First-principles data

hexagonal TaSi2 (0001) contact on rhombohedral InSe (0001) by r2SCAN+rVV10 with HSE06 band edges (remark: this method failed a lab check: a barrier's change between two metals on one substrate) => Schottky barrier to the conduction band -0.105 eV, Schottky barrier to the valence band 1.23 eV
Au6AgBa12 (Im-3) by r2SCAN meta-GGA => E_f -0.5 eV/atom
FeB-type MnB, +2% biaxial strain in the (100) plane by GGA-PBEsol => density of states N(E) averaged over approximately EF ± 0.2 eV 0.543 states/eV per atom, spin polarization P close to the Fermi level 29.84 %, maximum local spin moment 1.812 μB, elastic strain energy 10.83 meV/atom, half-trace of the in-plane stress tensor (compression negative) 10.72 GPa
Ir4RhNb (Cmmm) by r2SCAN meta-GGA => imaginary part of the interband dielectric function at 0.5 eV 116, imaginary part of the interband dielectric function at 0.75 eV 93, imaginary part of the interband dielectric function at 1 eV 64, imaginary part of the interband dielectric function at 1.25 eV 45, imaginary part of the interband dielectric function at 1.5 eV 46, imaginary part of the interband dielectric function at 2 eV 42